Computed values

Compound, Space group, Theory, Fermi-level density of states [per eV per atom]
orthorhombic Ge2 W1, Pnma, r2SCAN, 0.11